Calculated properties

At the PBEsol level, a (110) film of SrCd2 (about 11 Å thick, with Zn for the outermost Cd) shows an average nearest-neighbor distance of 2.941 Å, a distance between the outermost atomic planes of 9.116 Å and a nearest-neighbour distance from a substitution site to the rest of the slab of 2.670 Å.

According to r2SCAN, Ca2ZnO3 (space group Cmc21) (at 600 K) has a lattice thermal conductivity along the a axis of 3.9 W/m·K, a lattice thermal conductivity along the b axis of 4.3 W/m·K and a c-axis lattice thermal conductivity of 8.2 W/m·K.

At the PBEsol level, AlSr2O3H (space group #107) (-3% (110) biaxial strain) shows a mean atomic volume of 12 Å^3/atom.

At the r2SCAN level, Hf2Cr2C3 (space group #12) (remark: without LO-TO splitting) shows a top zone-centre optical mode of 740 1/cm.

According to HSE06+SOC, holes in Ca2ZnBi2 (space group Cmc21) has a thermopower S with 1e+18 carriers/cm³ at 900 K of -23 μV/K, a thermopower S with 1e+19 carriers/cm³ at 900 K of -13 μV/K and a thermopower S with 1e+20 carriers/cm³ at 900 K of 66 μV/K.

According to HSE06, CdLuCsTe3 (space group #63) has a magnetic moment of 0.0 μB per atom.

According to r2SCAN, PdCu2F8 (space group #14) has a magnetic moment of 0.0 μB per atom.

At the r2SCAN+U level, RhNiAsO6 (space group #163) (evaluated at temperature T = 600 K) shows a 50% thermal conductivity accumulation frequency of 85 1/cm and a 90% thermal conductivity accumulation frequency of 213 1/cm.